Calculated properties

Ti5In3 [P63/mcm] | DFT-r2SCAN | v_F (rms): 1.43 10⁵ m/s | a-axis plasma frequency: 0.81 eV | intraband plasma frequency for b-axis polarisation: 0.81 eV | unscreened plasma frequency along c: 1.71 eV
Y6As5 [C2/m] | DFT-r2SCAN | v_F (rms): 4.85 10⁵ m/s | a-axis plasma frequency: 2.50 eV | intraband plasma frequency for b-axis polarisation: 2.40 eV | unscreened plasma frequency along c: 2.32 eV
U2ScNi9 [R3m] | DFT-r2SCAN | v_F (rms): 0.89 10⁵ m/s | a-axis plasma frequency: 1.07 eV | intraband plasma frequency for b-axis polarisation: 1.07 eV | unscreened plasma frequency along c: 1.02 eV